Simulation summary

Formula & Symmetry & Method & Result \\
\hline
KAu$_{3}$S$_{2}$ & #186 & HSEsol & volume of the unit cell (Z = 2) 333.5 Å³ \\
TiNiCu & I4mm & r2SCAN meta-GGA & unit cell volume 75.74 Å³; number of atoms in the cell 6; volume per atom 12.62 Å³ \\
BaSrCdB2O6 & Cm & r2SCAN meta-GGA & unit cell volume 286.9 Å³; number of atoms in the cell 22; volume per atom 13.04 Å³ \\
Sc$_{4}$NiTe & #62 & r2SCAN meta-GGA & unit cell volume 505.7 Å³; number of formula units Z 4; volume per atom 21.07 Å³ \\